At the r2SCAN+rVV10 level, AsCdSeY in P3m1 shows a K0 of 65 GPa.
According to r2SCAN+rVV10, Pnnm NiSb2(110) on Pnma CaZrO3(010), fit 2 (remark: this method failed a lab check: work of separation) has an interfacial work of separation of 1.02 J/m2.